Calculated properties

- CsRbCaCl₄ (space group I4mm): AM05 cell volume 490.2 Å³, number of atoms in the cell 14
- Ba₂AlGaSi₂H₂ (space group Cm): PET-OMAD-S (machine-learned potential) cell volume 322.7 Å³, number of formula units Z 2
- TiBe₁₂ (space group I4/mmm): r2SCAN, at 300 K with vibrations cell volume (26 atoms) 227.0 Å³, volume per atom 8.730 Å³
- NaInO (space group C2/m): r2SCAN meta-GGA cell volume (Z = 4) 210.7 Å³
- Fe₅Co₄Ga (space group P6₃/mmc): r2SCAN meta-GGA cell volume (Z = 2) 234.8 Å³, volume per atom 11.74 Å³
- GaAs: PBE+D3 cell volume (8 atoms) 182.7 Å³
- HfTaAl₄ (space group F4̄3m): HSE06 hybrid DFT cell volume (Z = 4) 392.1 Å³, volume per atom 16.34 Å³
- V5Ir4Pd (space group P4/mmm): optPBE-vdW cell volume (Z = 1) 141.0 Å³, volume per atom 14.10 Å³
- Cs₂Na₂H₃F (space group P4/nmm): r2SCAN+rVV10 cell volume 336.6 Å³, number of formula units Z 2
- Ta₃NbRu₅Co (space group Cm): PET-OMat-S (machine-learned potential) cell volume (20 atoms) 305.9 Å³
- HfZrV₂As₂ (space group I4mm): r2SCAN meta-GGA cell volume 199.0 Å³, number of formula units Z 2, volume per atom 16.58 Å³
- Ti₃Pd₄In₂ (space group P3̄m1): GGA-PBEsol cell volume 145.0 Å³, number of formula units Z 1, volume per atom 16.11 Å³
- Ti₂VCN₂ (space group I4/mmm): r2SCAN meta-GGA cell volume (Z = 2) 112.0 Å³
- NaBaYWO₆ (space group F4̄3m): r2SCAN meta-GGA cell volume (40 atoms) 571.6 Å³
- Zr₆HfAl (space group P6̄m2): HSE06 hybrid DFT cell volume (Z = 1) 178.7 Å³
- SrAuP (space group Cmcm): GGA-PBEsol cell volume 269.4 Å³, number of formula units Z 4